* magnesium indate (MgIn$_2$O$_4$) in Imma, #74, at 600 K: r2SCAN frequency below which heat is carried in 100 nm grains (50%) 80 cm-1, frequency below which heat is carried in 100 nm grains (90%) 219 cm-1
* YBi2O4I in P4/mmm, at 300 K: r2SCAN frequency below which heat is carried in 100 nm grains (50%) 76 cm-1, frequency below which heat is carried in 100 nm grains (90%) 300 cm-1
* BaGa2O4 in Cc, at 300 K: r2SCAN frequency below which heat is carried in 100 nm grains (50%) 49 cm-1, frequency below which heat is carried in 100 nm grains (90%) 209 cm-1
* InAlO$_3$ in R$\bar{3}$, #148, at 300 K: r2SCAN frequency below which heat is carried in 100 nm grains (50%) 101 cm-1, frequency below which heat is carried in 100 nm grains (90%) 332 cm-1
* Tl$_2$CdSnTe$_4$ in I$\bar{4}$2m, #121, at 300 K: r2SCAN+rVV10 frequency below which heat is carried in 100 nm grains (50%) 31 cm-1, frequency below which heat is carried in 100 nm grains (90%) 84 cm-1
* AgMgPt$_2$O$_6$ in Cmmm, #65, at 300 K: r2SCAN frequency below which heat is carried in 100 nm grains (50%) 109 cm-1, frequency below which heat is carried in 100 nm grains (90%) 253 cm-1
* SnSeS in P6$_3$mc, #186, at 600 K: r2SCAN+rVV10 frequency below which heat is carried in 100 nm grains (50%) 64 cm-1, frequency below which heat is carried in 100 nm grains (90%) 118 cm-1
* Na$_2$ZnGe$_2$S$_6$ in Cc, #9, at 300 K: r2SCAN frequency below which heat is carried in 100 nm grains (50%) 32 cm-1, frequency below which heat is carried in 100 nm grains (90%) 147 cm-1
* brownmillerite (C4AF), at 300 K: r2SCAN+U frequency below which heat is carried in 100 nm grains (50%) 107 cm-1, frequency below which heat is carried in 100 nm grains (90%) 515 cm-1
* AuAl5S8 in F-43m, at 600 K: r2SCAN frequency below which heat is carried in 100 nm grains (50%) 133 cm-1, frequency below which heat is carried in 100 nm grains (90%) 245 cm-1
* RbNdTe₂ in R3̄m, at 300 K: r2SCAN+rVV10 frequency below which heat is carried in 100 nm grains (50%) 52 cm-1, frequency below which heat is carried in 100 nm grains (90%) 98 cm-1
* moskvinite KNa$_2$YSi$_6$O$_{15}$, at 300 K: r2SCAN frequency below which heat is carried in 100 nm grains (90%) 245 cm-1